In<sub>4</sub>Al<sub>3</sub>P<sub>2</sub>As<sub>5</sub> (R3m) by PBEsol -> cell volume (hexagonal axes) 1053 Å³, number of formula units Z 3, volume per atom 25.06 Å³